{"formula": "orthorhombic OsP2 (001) deposited on cubic LaAlO3 (110)", "xc": "r2SCAN+rVV10", "interface separation energy [J/m2]": 1.52, "minimum distance across the interface d_min [Å]": 1.69, "interface dipole [eV]": 1.44}